First-principles data

| Crystal | Space group | Method | Result |
|---|---|---|---|
| NaCd3Sn | I4/mmm | r²SCAN | unit cell volume (Z = 4) 494.6 Å³ |
| MgBaSbF | P4/nmm, tetragonal | MS-PBEl | unit cell volume 214.6 Å³; number of atoms in the cell 8 |
| Hg2CdMg3Se2Te4 | P1, triclinic | r²SCAN | unit cell volume (12 atoms) 384.8 Å³ |
| SnMn3Nb2 | R-3m, rhombohedral | GGA-PBEsol | unit cell volume (hexagonal axes, 18 atoms) 261.8 Å³; volume per atom 14.54 Å³ |
| orthorhombic Ni2Si | - | GGA-PBEsol | unit cell volume 127.7 Å³; number of atoms in the cell 12 |
| In2AsSb | P3m1, trigonal | MACE-MPA-0 (machine-learned potential) | unit cell volume 394.4 Å³; number of formula units Z 3 |
| ordered SClI | C2/c, monoclinic | rev-vdW-DF2 | unit cell volume 822.7 Å³; number of atoms in the cell 24; volume per atom 34.28 Å³ |
| In5B2P5As2 | Imm2, orthorhombic | r²SCAN | unit cell volume (Z = 2) 612.5 Å³ |
| Ga2Pd5Ba | Immm, orthorhombic | r²SCAN | unit cell volume 296.6 Å³; number of formula units Z 2; volume per atom 18.54 Å³ |
| TlRb3Br4 | I4/mmm, tetragonal | r²SCAN+rVV10 | unit cell volume (Z = 2) 622.9 Å³ |
| Sn2Cu2Ba | I4/mmm, tetragonal | r²SCAN | unit cell volume (Z = 2) 239.4 Å³ |
| KCsSF6 | P312, trigonal | PBEsol+D3(BJ) | unit cell volume 184.8 Å³; number of atoms in the cell 9 |
| Al5P2AsSb2 | R3m | r²SCAN | unit cell volume (hexagonal axes, 30 atoms) 731.3 Å³ |
| CdAg2Br2I2 | P1, triclinic | r²SCAN | unit cell volume (Z = 1) 245.8 Å³ |
| Ni10ZrBa | P6/mmm, hexagonal | PET-OMat-S (machine-learned potential) | unit cell volume (Z = 1) 165.8 Å³ |
| ordered Sc0.5Al0.5N | P3m1, trigonal | GGA-PBE | unit cell volume (4 atoms) 50.24 Å³ |